DFT results

r2SCAN+rVV10 predicts that KCrSnS<sub>4</sub> (space group Pm) has an average electron effective mass of 0.67 mₑ.
r²SCAN gives HfSiC<sub>2</sub> (space group R3m) (+2.4% biaxial strain in the (0001) plane, other dimensions held) (remark: doubtful) an average electron effective mass of 0.71 mₑ.
Measurements on unstrained BP (zincblende, F-43m) find an electron mass of 0.67 m_e (300 K). PBE+D3(BJ) gives zinc-blende BP (space group F-43m) (+2.4% uniaxial strain along [001]) an average electron effective mass of 0.31 mₑ.
r²SCAN predicts that NaTl<sub>2</sub>ScCl<sub>6</sub> (space group Fm-3m) has an average electron effective mass of 3.82 mₑ.
r²SCAN gives BaIn<sub>2</sub>PoO<sub>6</sub> (space group R3) an average electron effective mass of 1.42 mₑ.
r2SCAN+rVV10 gives BiSbOS<sub>2</sub> (space group P4/nmm) an average electron effective mass of 0.17 mₑ.
As measured, unstrained RbI (Fm-3m) has an electron mass of 0.72 m_e (polaron mass, cyclotron resonance). DFT-LDA gives RbI (rubidium iodide) (space group Pm-3m) (on the lattice of CsI) an average electron effective mass of 0.27 mₑ.
GGA-PBEsol gives InBN<sub>2</sub> (space group P-4m2) an average electron effective mass of 0.16 mₑ.
GGA-PBEsol predicts that NaNO2 (space group Imm2) (+1% biaxial strain in the (010) plane, other dimensions held) has an average electron effective mass of 2.86 mₑ.
Experiment gives unstrained In2O3 (Ia-3) an electron mass of 0.3 m_e (density-of-states). GGA-PBE gives corundum-type diindium trioxide (space group R-3c) (-1.5% uniaxial strain along [0001]) an average electron effective mass of 0.16 mₑ.
PBE+D3(BJ)+SOC gives rock-salt BaS (space group Fm-3m) an average electron effective mass of 0.43 mₑ.
AM05 gives wurtzite aluminium nitride (-2.25% biaxial strain in the (0001) plane) an average electron effective mass of 0.31 mₑ.
mBJ gives layered LiRhO<sub>2</sub> (space group R-3m) an average electron effective mass of 1.39 mₑ.
GGA-PBEsol gives BaBe<sub>2</sub>N<sub>2</sub> (space group I4/mcm) an average electron effective mass of 0.45 mₑ.
In experiments on SnO2 (P42/mnm) at ambient pressure, the electron mass is 0.3 m_e (density-of-states). GGA-PBE gives rutile tin(IV) oxide (space group P4<sub>2</sub>/mnm) (at 6 GPa) an average electron effective mass of 0.20 mₑ.
r²SCAN predicts that YInO<sub>3</sub> (yttrium indate) (space group R-3) has an average electron effective mass of 0.40 mₑ.
r²SCAN gives Rb<sub>2</sub>HgO<sub>2</sub> (space group I4/mmm) an average electron effective mass of 1.08 mₑ.
DFT-LDA predicts that NaSbF6 (space group Fm-3m) (+1.5% uniaxial strain along [111]) has an average electron effective mass of 0.83 mₑ.
r2SCAN+rVV10 predicts that Sn<sub>4</sub>Se<sub>3</sub>Cl<sub>2</sub> (space group P-3m1) has an average electron effective mass of 0.29 mₑ.
When unstrained BaTiO3 (P4mm) is measured, the electron mass is 6.5 m_e. DFT-LDA gives rhombohedral BaTiO3 (space group R3m) (+3% uniaxial strain along [0001]) an average electron effective mass of 1.00 mₑ.
r²SCAN predicts that Mg<sub>3</sub>Ga<sub>2</sub>O<sub>6</sub> (space group C2/m) has an average electron effective mass of 0.34 mₑ.
PBEsol+D3(BJ) predicts that AlBPSb (space group P3m1) (at 9 GPa) has an average electron effective mass of 0.35 mₑ.
When unstrained ZnSe (F-43m) is measured, the electron mass is 0.14 m_e (298 K). WC gives zincblende zinc monoselenide (+2% uniaxial strain along [001]) an average electron effective mass of 0.09 mₑ.
DFT-LDA gives Ga<sub>5</sub>P<sub>4</sub>As (space group R3m) an average electron effective mass of 0.31 mₑ.